Calculations on BaAuAl<sub>6</sub> (space group #123) with DFT (r2SCAN) yield a V<sub>zz</sub>(Ba) of 5.46 ×10²¹ V/m², a (V<sub>xx</sub> − V<sub>yy</sub>)/V<sub>zz</sub> at the Ba site of 0.00, a magnitude of C<sub>Q</sub>(Ba) of 31.2 MHz and a frequency of the uppermost Ba NQR line of 15.6 MHz.

With DFT (r2SCAN), we obtain for LaHfAs<sub>2</sub> (space group #166) a V<sub>zz</sub>(La) of -0.41 ×10²¹ V/m², a (V<sub>xx</sub> − V<sub>yy</sub>)/V<sub>zz</sub> at the La site of 0.00, a magnitude of C<sub>Q</sub>(La) of 2.06 MHz, a frequency of the uppermost La NQR line of 0.442 MHz, a V<sub>zz</sub>(Hf) of -3.91 ×10²¹ V/m² and a (V<sub>xx</sub> − V<sub>yy</sub>)/V<sub>zz</sub> at the Hf site of 0.00.

With DFT (r2SCAN), we obtain for La<sub>2</sub>Co<sub>2</sub>Cl (space group #187) a V<sub>zz</sub>(La) of -1.39 ×10²¹ V/m², a (V<sub>xx</sub> − V<sub>yy</sub>)/V<sub>zz</sub> at the La site of 0.00, a magnitude of C<sub>Q</sub>(La) of 6.91 MHz, a frequency of the uppermost La NQR line of 1.48 MHz, a V<sub>zz</sub>(Cl) of 0.94 ×10²¹ V/m² and a (V<sub>xx</sub> − V<sub>yy</sub>)/V<sub>zz</sub> at the Cl site of 0.00.

With DFT (r2SCAN), we obtain for Bi<sub>11</sub>O<sub>16</sub>(PO<sub>4</sub>) (space group #1) a V<sub>zz</sub>(P) of 3.03 ×10²¹ V/m² and a (V<sub>xx</sub> − V<sub>yy</sub>)/V<sub>zz</sub> at the P site of 0.67.

With r2SCAN+U, we obtain for EuCo<sub>2</sub>(AsO<sub>4</sub>)<sub>2</sub> (space group #148) a V<sub>zz</sub>(Eu) of 5.17 ×10²¹ V/m², a (V<sub>xx</sub> − V<sub>yy</sub>)/V<sub>zz</sub> at the Eu site of 0.00, a magnitude of C<sub>Q</sub>(Eu) of 113 MHz, a frequency of the uppermost Eu NQR line of 33.9 MHz, a V<sub>zz</sub>(Co) of 10.4 ×10²¹ V/m² and a (V<sub>xx</sub> − V<sub>yy</sub>)/V<sub>zz</sub> at the Co site of 0.00.

Calculations on Co5(TeO3)4Cl2 (space group C2/c) with r2SCAN+U+rVV10 yield a V<sub>zz</sub>(Cl) of -5.48 ×10²¹ V/m², a (V<sub>xx</sub> − V<sub>yy</sub>)/V<sub>zz</sub> at the Cl site of 0.77, a magnitude of C<sub>Q</sub>(Cl) of 10.8 MHz and a frequency of the uppermost Cl NQR line of 5.93 MHz.

With DFT (r2SCAN), we obtain for Pa3Be2Si4 (space group C2/m) a V<sub>zz</sub>(Be) of -0.16 ×10²¹ V/m², a (V<sub>xx</sub> − V<sub>yy</sub>)/V<sub>zz</sub> at the Be site of 0.29, a magnitude of C<sub>Q</sub>(Be) of 0.209 MHz and a frequency of the uppermost Be NQR line of 0.106 MHz.

With DFT (r2SCAN), we obtain for Mn<sub>2</sub>Pd<sub>4</sub>Au<sub>3</sub> (space group #12) a V<sub>zz</sub>(Mn) of -0.73 ×10²¹ V/m², a (V<sub>xx</sub> − V<sub>yy</sub>)/V<sub>zz</sub> at the Mn site of 0.74, a magnitude of C<sub>Q</sub>(Mn) of 5.80 MHz and a frequency of the uppermost Mn NQR line of 1.60 MHz.

With DFT (r2SCAN), we obtain for VAgGa (space group #11) a V<sub>zz</sub>(Ga) of -5.25 ×10²¹ V/m², a (V<sub>xx</sub> − V<sub>yy</sub>)/V<sub>zz</sub> at the Ga site of 0.80, a magnitude of C<sub>Q</sub>(Ga) of 21.7 MHz and a frequency of the uppermost Ga NQR line of 12.0 MHz.

Calculations on La2Rh4InGe3 (space group P-4m2) with DFT (r2SCAN) yield a V<sub>zz</sub>(La) of 6.32 ×10²¹ V/m², a (V<sub>xx</sub> − V<sub>yy</sub>)/V<sub>zz</sub> at the La site of 0.13, a magnitude of C<sub>Q</sub>(La) of 31.5 MHz, a frequency of the uppermost La NQR line of 6.73 MHz, a V<sub>zz</sub>(In) of -6.85 ×10²¹ V/m² and a (V<sub>xx</sub> − V<sub>yy</sub>)/V<sub>zz</sub> at the In site of 0.00.

Calculations on NpSn<sub>2</sub>F<sub>8</sub> (space group #12) with r2SCAN+rVV10 yield a V<sub>zz</sub>(Sn) of -17.6 ×10²¹ V/m² and a (V<sub>xx</sub> − V<sub>yy</sub>)/V<sub>zz</sub> at the Sn site of 0.38.

Calculations on LaY<sub>2</sub>Mg<sub>3</sub>Ir<sub>3</sub> (space group #38) with DFT (r2SCAN) yield a V<sub>zz</sub>(La) of -1.43 ×10²¹ V/m², a magnitude of C<sub>Q</sub>(La) of 7.15 MHz, a frequency of the uppermost La NQR line of 1.43 MHz, a V<sub>zz</sub>(Y) of -2.53 ×10²¹ V/m² and a (V<sub>xx</sub> − V<sub>yy</sub>)/V<sub>zz</sub> at the Y site of 0.94.

With DFT (r2SCAN), we obtain for Zr<sub>3</sub>CoAl<sub>3</sub>Ge<sub>2</sub> (space group #189) a V<sub>zz</sub>(Ge) of -5.26 ×10²¹ V/m², a (V<sub>xx</sub> − V<sub>yy</sub>)/V<sub>zz</sub> at the Ge site of 0.00, a magnitude of C<sub>Q</sub>(Ge) of 24.9 MHz and a frequency of the uppermost Ge NQR line of 4.15 MHz.

Calculations on Ag<sub>5</sub>PTe<sub>6</sub> (space group #12) with r2SCAN+rVV10 yield a V<sub>zz</sub>(P) of 0.33 ×10²¹ V/m² and a (V<sub>xx</sub> − V<sub>yy</sub>)/V<sub>zz</sub> at the P site of 0.27.

Calculations on CoSb<sub>3</sub> (space group #204) with DFT (r2SCAN) yield a V<sub>zz</sub>(Co) of -1.75 ×10²¹ V/m², a (V<sub>xx</sub> − V<sub>yy</sub>)/V<sub>zz</sub> at the Co site of 0.00, a magnitude of C<sub>Q</sub>(Co) of 17.8 MHz, a frequency of the uppermost Co NQR line of 3.81 MHz, a V<sub>zz</sub>(Sb) of -17.2 ×10²¹ V/m² and a (V<sub>xx</sub> − V<sub>yy</sub>)/V<sub>zz</sub> at the Sb site of 0.64.

With DFT (r2SCAN), we obtain for CuScSnSe<sub>3</sub> (space group #11) a V<sub>zz</sub>(Cu) of 1.53 ×10²¹ V/m², a (V<sub>xx</sub> − V<sub>yy</sub>)/V<sub>zz</sub> at the Cu site of 0.29, a magnitude of C<sub>Q</sub>(Cu) of 8.16 MHz, a frequency of the uppermost Cu NQR line of 4.13 MHz, a V<sub>zz</sub>(Sc) of -1.14 ×10²¹ V/m² and a (V<sub>xx</sub> − V<sub>yy</sub>)/V<sub>zz</sub> at the Sc site of 0.35.